{"formula": "Y₂HfO₅", "sg": "Pnma", "case": "T/K = 600", "xc": "r²SCAN", "percentage ratio of third-order to harmonic forces under classical thermal sampling": 20, "four-phonon percentage of the total scattering rate of heat-carrying phonons": 6, "percentage contribution of tunneling to thermal conductivity": 22}
{"formula": "CaHf₃C₂N₂", "sg": "R-3m", "xc": "r²SCAN, with independent particles", "film extinction coefficient at 193 nm": 1.41, "index of refraction of the film at 193 nm": 2.43}
{"formula": "MAX-phase Ti₂GaN", "case": "+1.5% [0001] uniaxial strain", "xc": "r²SCAN", "cell volume per atom [Å³ per atom]": 13}
{"formula": "R32 Ga7Te10(01-12) on P-4m2 AlGaAs2(112) [zincblende (110)]", "xc": "r²SCAN+rVV10", "interface separation energy [J/m^2]": 0.602, "shortest distance across the interface [Å]": 2.47, "interface dipole potential [eV]": 0.260}
{"formula": "MnIr₂", "sg": "Cm", "xc": "r²SCAN", "elastic stiffness constant C46 [GPa]": 19.3}
{"formula": "Zr₂Cu₃Al", "sg": "P6₃/mmc", "xc": "r²SCAN", "number of electrons in occupied 4d states per Zr atom": 3.2, "barycentre of the filled part of the Zr 4d band referenced to the Fermi energy [eV]": -1.73, "number of electrons in occupied 3d states per Cu atom": 9.7, "barycentre of the filled part of the Cu 3d band referenced to the Fermi energy [eV]": -3.22, "number of electrons in occupied 3p states per Al atom": 2.8, "barycentre of the filled part of the Al 3p band referenced to the Fermi energy [eV]": -2.74}
{"formula": "Ti₂VO₅", "sg": "Cm", "xc": "r²SCAN+U", "net spin moment [μB per atom]": 0.2}
{"formula": "Ti3SnO", "sg": "Cmcm", "case": "j: 0.0, double counting: fixed, bands: r2scan, kelvin: 600", "xc": "r²SCAN+DMFT at 600 K with J = 0 eV and a fixed double counting", "spectral weight on magnetic ions normalised to the total at the poorer edge of the DMFT energy gap, assigned 0 if there is no gap or a broad band sets it [%]": 0.00}
{"formula": "P4/mbm Mo3B2(100) on Pmn21 AgCu2PS4(110)", "xc": "r²SCAN+rVV10", "remark": "this method failed a lab check: work of separation", "interface separation energy [J/m^2]": 2.46}
{"formula": "ZrMoS₂Te₂", "sg": "P-6m2", "xc": "optPBE-vdW", "cell volume per atom [Å³ per atom]": 24}
{"formula": "BaHfSe₃", "sg": "P6₃/mmc", "xc": "r²SCAN+rVV10", "unsigned quadrupole coupling constant (QCC) of Hf [MHz]": 1064, "highest Hf NQR frequency [MHz]": 228, "electric field gradient V_zz at Se [×10²¹ V/m²]": -3.64, "EFG asymmetry parameter η at the Se site": 0.29}
{"formula": "Mg₂TiRh₅B₂", "sg": "P4/mbm", "xc": "r²SCAN", "elastic stiffness constant C11 [GPa]": 309, "elastic stiffness constant C12 [GPa]": 153, "elastic stiffness constant C13 [GPa]": 121, "elastic stiffness constant C33 [GPa]": 405, "elastic stiffness constant C44 [GPa]": 90.4, "elastic stiffness constant C66 [GPa]": 94.5}
{"formula": "Nb₅Fe", "sg": "P4/mmm", "xc": "PBEsol+SOC", "net spin moment [μB per atom]": 0.1}
{"formula": "BaY₂Si₂O₇F₂", "sg": "P-1", "xc": "r²SCAN", "frequency of the strongest Raman-active phonon [1/cm]": 365, "Raman peak area percent (strongest line)": 8, "scattering efficiency of the strongest Raman line [×10⁻⁹ per cm per sr]": 11, "total Raman scattering efficiency [×10⁻⁹ per cm per sr]": 130, "mean ε_∞": 3.01}
{"formula": "Nb₃P₄", "sg": "R-3m", "xc": "r²SCAN+rVV10", "cell volume per atom [Å³ per atom]": 17}
{"formula": "Rh₂IrZn", "sg": "Cm", "xc": "r²SCAN", "cell volume per atom [Å³ per atom]": 14}
{"formula": "BiIrF₆", "sg": "R-3", "xc": "DFT-LDA", "computed min. direct gap [eV]": 1.591}
{"formula": "Rb₃LiCe₂O₆", "sg": "C2/m", "xc": "r²SCAN", "cell volume per atom [Å³ per atom]": 17}
{"formula": "ScTaV2O6", "sg": "R3", "xc": "r²SCAN+U", "number of electrons in occupied 3d states per Sc atom": 1.2, "occupied Sc 3d band center relative to the valence band maximum [eV]": -5.36, "number of electrons in occupied 5d states per Ta atom": 2.4, "occupied Ta 5d band center relative to the valence band maximum [eV]": -6.51, "number of electrons in occupied 3d states per V atom": 3.4, "occupied V 3d band center relative to the valence band maximum [eV]": -1.27}
{"formula": "Cs₈HI₄Br₃", "sg": "R-3m", "xc": "r²SCAN+rVV10", "number of electrons in occupied 4p states per Br atom": 5.8, "occupied Br 4p band center relative to the valence band maximum [eV]": -2.24}
{"formula": "AuCu3-type LaBi₃", "xc": "r²SCAN+rVV10", "colour parameter L*": 86, "CIELAB red-green coordinate a*": 3, "CIELAB b*": 3, "C*": 4}
{"formula": "AuCu2Al3", "sg": "P4/mmm", "xc": "r²SCAN", "unit cell dimension a [Å]": 3.218, "cell length c [Å]": 8.236, "ρ [g/cc]": 7.886, "mean nearest-neighbour distance [Å]": 2.636}
{"formula": "Mg₂AgAu₄", "sg": "I4/mmm", "xc": "PET-OMat-S (machine-learned potential)", "frequency of the lowest Γ-point optical mode (negative values denote imaginary frequencies) [1/cm]": 35.84}
{"formula": "BaSrZn₆In", "sg": "P-3m1", "case": "P-3m1-type order, 0% pairs of dissimilar atoms", "xc": "r²SCAN+SOC", "DOS near E_F (about ±0.4 eV) [states/eV per atom]": 0.446}
{"formula": "La₂Ni₄CuB₄", "sg": "C2/m", "xc": "r²SCAN", "Re(ε) at 633 nm": 2.9, "Im(ε) at 633 nm": 20}
{"formula": "I-42d AgInS2(110) on P-4m2 AlGaAs2(100) [zincblende (110)]", "xc": "r²SCAN+rVV10", "interface separation energy [J/m^2]": 1.63, "shortest distance across the interface [Å]": 2.27, "interface dipole potential [eV]": 0.154}
{"formula": "RbTlO₂", "sg": "R3m", "xc": "r²SCAN", "remark": "without LO-TO splitting", "top zone-centre optical mode [1/cm]": 425}
{"formula": "spinel CdCr2Se4", "sg": "Fd-3m", "case": "at 300 K", "xc": "r²SCAN", "percentage ratio of third-order to harmonic forces under classical thermal sampling": 17, "four-phonon percentage of the total scattering rate of heat-carrying phonons": 6, "percentage contribution of tunneling to thermal conductivity": 3}
{"formula": "ScAlCO", "sg": "R-3m", "xc": "rev-vdW-DF2", "ρ [g/cc]": 3.54}
{"formula": "Ge₃Cl₅F", "sg": "Cm", "xc": "r²SCAN+rVV10", "E_form [eV/atom]": -1.1}
{"formula": "MgIrIn2", "sg": "Cmcm", "xc": "r²SCAN", "elastic stiffness constant C44 [GPa]": 28.6, "elastic stiffness constant C55 [GPa]": 62.3, "elastic stiffness constant C66 [GPa]": 39.3}
{"formula": "monoclinic copper germanium sulphide", "case": "T/K = 300", "xc": "r²SCAN", "50% thermal conductivity accumulation frequency [1/cm]": 37, "90% thermal conductivity accumulation frequency [1/cm]": 64}